Simulation summary

Crystal	Symmetry	Case	experiment	Functional	Result
InN2Sc	P-4m2, #115	+2.4% uniaxial strain along [001]	-	PET-MAD-S 1.6 (machine-learned potential)	volume per atom 15.2 Å3/atom
Br4CrFe	Pc, #7	-	-	r2SCAN+U+rVV10	density 4.53 g/cm³
BaBiS2Te	P21/m, #11	-	-	r2SCAN+rVV10	density 6.01 g/cm³; energy relative to the most stable decomposition products 38 meV atom⁻¹; DOS at the Fermi level 0.18 per eV per atom
Cs2PdTe2	Immm, #71	-	-	HSE06	computed band gap 1.31 eV
Li5Na3O8Si2	Cc, #9	-	-	r2SCAN	net magnetization 0.00 μ_B/atom
FeClF2	I41/amd	-	-	r2SCAN+U	volume per atom 19.8 Å3/atom
wurtzite BeS	-	-	BeS (F-43m): band gap = 5.5 eV	GW (G₀W₀@PBEsol)	computed band gap 4.97 eV
Al3Ge2SiTc3	C2, #5	-	-	r2SCAN	formation energy -0.50 eV per atom
InIr2Th2	P4/mbm, #127	-	-	r2SCAN	elastic shear modulus 42 GPa; modulus of elasticity in tension 113 GPa
Cu2Ge2Sr	I4/mmm, #139	-	-	r2SCAN	volume per atom 18.4 Å3/atom
orthorhombic SiS2	Ibam	-2.4% biaxial strain in the (100) plane	-	HSE06@PBE	computed smallest direct gap 4.013 eV
Si3Sn	P-4m2, #115	+0.75% biaxial strain in the (001) plane	-	GFN1-xTB (tight binding)	volume per atom 24.3 Å3/atom
NaBH3	C2/m	-	-	PBEsol	net magnetization 0.00 μ_B/atom
AlIO	Pca21, #29	-	-	PBE	net magnetization 0.00 μ_B/atom
Ag3As	P63cm, #185	-	-	PBEsol	formation energy 0.09 eV per atom
K2O5S2	P21/m, #11	-	-	HSE06	computed band gap 4.75 eV